Computed values

1. CdCoF6K2 (C2, #5): PBE+U volume of the unit cell (Z = 2) 319.0 Å³, volume per atom 15.95 Å³
2. INaS4 (I41/amd, #141): DFT (r2SCAN) unit cell volume (24 atoms) 704.6 Å³
3. Ge2OsV5 (P-4m2, #115): DFT (r2SCAN) unit-cell volume (Z = 1) 105.8 Å³
4. Ce3NpO8 (R-3m, #166): r2SCAN+U cell volume V (hexagonal axes, Z = 3) 482.4 Å³
5. CH3SBr (P21): r2SCAN+D4 unit cell volume 182.4 Å³, number of atoms in the cell 12, volume per atom 15.20 Å³
6. CdCs2O2 (I4/mmm, #139): DFT (PBE) cell volume V 299.1 Å³, number of formula units Z 2
7. Sc6TcBi2 (P-62m): DFT (r2SCAN) cell volume (9 atoms) 210.2 Å³
8. Al3Cu2Ti3 (P3m1, #156): EAM (force field) volume of the conventional unit cell 139.0 Å³, number of atoms in the cell 8, volume per atom 17.38 Å³
9. GaInN4SnZn (P-421m, #113): DFT (r2SCAN) cell volume (Z = 2) 215.4 Å³
10. Bi3S2SbSe2Te2 (Pm, #6): HSE06+D3 cell volume V 299.5 Å³, number of atoms in the cell 10
11. BiCu3S3 (P212121): SCAN unit cell volume (28 atoms) 530.3 Å³
12. iron pyrite (FeS2): PET-OMat-S (machine-learned potential) unit-cell volume 156.4 Å³, number of atoms in the cell 12
13. CsHgTl4 (Pmma, #51): DFT (r2SCAN) unit-cell volume (12 atoms) 421.9 Å³, volume per atom 35.16 Å³
14. CoZn3 (I4/mmm): r2SCAN+rVV10 unit cell volume (16 atoms) 199.5 Å³
15. Cs2I6RbTl3 (C2/m, #12): DFT (r2SCAN) conventional cell volume 1194 Å³, number of atoms in the cell 24
16. simple cubic polonium: PET-MAD-S 1.6 (machine-learned potential) conventional cell volume 36.82 Å³, number of atoms in the cell 1